First-principles data

Task: estimate the r2SCAN result for AcZn (Pm-3m).
Answer: net magnetic moment 0.00 μB per formula unit

Task: estimate the r2SCAN result for NaInS2 (R-3m).
Answer: net moment per formula unit 0.00 μB

Task: estimate the optB86b-vdW+U result for orthorhombic copper germanate (Pmma, orthorhombic) (remark: not the ground state).
Answer: total magnetic moment 1.0 μB per formula unit

Q: What does r2SCAN give for Al1 La3 O1 (Pm-3m, cubic)?
A: The total magnetic moment is 0.00 μB per formula unit.

Task: estimate the r2SCAN result for CsLaSi4 (P-3m1).
Answer: magnetic moment per formula unit 0.00 μB

Q: What does r2SCAN give for Mg2 O4 Ta1 (Cc, monoclinic)?
A: The magnetic moment is 0.00 μB per formula unit.

Task: estimate the r2SCAN result for PrZn3WN5 (P21/c) (remark: 4f moments left out).
Answer: net moment 0.00 μB/formula unit

Task: estimate the HISS result for K1 Nd1 Se2 (R-3m, rhombohedral) (remark: another spin order may be lower).
Answer: net moment 3.0 μB/formula unit

Q: What does r2SCAN give for Be1 Co2 (I4/mcm, tetragonal)?
A: The total magnetization per formula unit is 3.19 μB.

Task: estimate the PBEsol result for Co1 Fe8 Mn1 Pd2 (I4mm, tetragonal) (remark: another spin order may be lower).
Answer: net moment 25.03 μB/formula unit

Q: What does r²SCAN+D4 give for Se1 Ta1 Te1 (Pmma, orthorhombic)?
A: The magnetic moment is 0.00 μB per formula unit.

Task: estimate the r²SCAN+U result for FeAsO4 (Cmcm).
Answer: net moment 0.00 μB/formula unit